Ba2Au3ZnGe4 in P-4m2 | DFT-r2SCAN | imaginary dielectric function ε2 (interband only) at 0.5 eV: 56 | imaginary dielectric function ε2 (interband only) at 0.75 eV: 29 | imaginary dielectric function ε2 (interband only) at 1 eV: 20 | imaginary dielectric function ε2 (interband only) at 1.25 eV: 19 | imaginary dielectric function ε2 (interband only) at 1.5 eV: 18 | imaginary dielectric function ε2 (interband only) at 2 eV: 12
AgIO4 in I41/a, electrons | r²SCAN + spin-orbit coupling (remark: The undoped crystal's own electrons and holes change the coefficient by 10 μV/K or more up to 10¹⁹ per cm³ at 600 K and up to 10¹⁹ at 900 K, and the second set's often at heavier doping and lower temperature too. Those values hang on the gap, and on giving electrons and holes the same relaxation time. r2SCAN usually makes a gap too narrow. HSE06 gives these bands a gap of 1.62 eV) | S at carrier concentration 1e+18 cm⁻³ and T = 600 K: -294 μV/K | S at carrier concentration 1e+19 cm⁻³ and T = 600 K: -248 μV/K | S at carrier concentration 1e+20 cm⁻³ and T = 600 K: -100 μV/K
Br3FeH4N in #1 | DFT-HSE06 | largest magnitude of the magnetisation integrated over one Fe-centred atomic sphere: 3.62 μ_B
BrCl2Rb in #166, I(Br), 1 in 12 | PBE0 | theoretical largest energy gap near the Fermi level: 4.176 eV | theoretical highest occupied to lowest unoccupied eigenvalue gap: 4.176 eV
K3Pu2S6Zr in #12 | r²SCAN+rVV10 | magnetic moment on the plutonium atom: 4.88 μ_B | magnetic moment on the zirconium atom: 0.24 μ_B
Mn2FeNi9 in P-3m1 | DFT-r2SCAN | min. optical phonon freq. at Γ (imag. as negative): 131.9 cm-1
Sr2AlMoO6 in I4/mmm, (101) surface, ending in half a plane of Al over SrO3, from the bulk band edges | r²SCAN+U | surface ionization energy: 4.36 eV
Ni4O5 in #166, (01-18) surface plane | r²SCAN+U | surface formation energy: 1.08 J/m^2
AuCl3I2Rb6 in #12 | r²SCAN+rVV10 | theoretical minimum direct energy gap: 3.77 eV | theoretical Eg (with SOC): 3.61 eV
amorphous GeSiO4/GaN gate stack | r²SCAN with hybrid band edges (remark: a learned potential made the glass) | valence band offset (VBO, barrier for holes from the semiconductor into the insulator): 2.99 eV
CdHg2SeTe2 in #156 | PET-OMat-S (machine-learned potential) | min. optical phonon freq. at Γ (imag. as negative): 22.03 cm-1
ordered MgSn0.5Ge0.5As2 in #121, (102) surface plane | DFT-r2SCAN | r2SCAN molecular adsorption energy of H2: -0.10 eV
Cl2I2K2Mg in #139, at 1.5 GPa | HSE06+BSE | binding energy Eb of the lowest-energy direct exciton: 0.666 eV | first bright exciton energy EX: 4.213 eV | refractive index at 589 nm including excitonic effects: 1.936
CHfTi2 in #194, on the lattice of Ti2AlC | DFT-PBEsol | phonon-limited basal-plane resistivity at 300 K: 24.32 μΩ·cm | c-axis ρe-ph at 300 K: 40.93 μΩ·cm | electron-phonon interaction constant lambda: 0.841 | electronic MFP λe (T = 300 K): 6.109 nm
AgCl8KPu2 in #10 | r²SCAN+U | volume: 30.8 Å3/atom
Li2O(111)/SrMnO3(111) heterostructure | r²SCAN+rVV10 with HSE06 band edges | ΔEv (film relative to the substrate): 0.809 eV | ΔEc (film relative to the substrate): 5.53 eV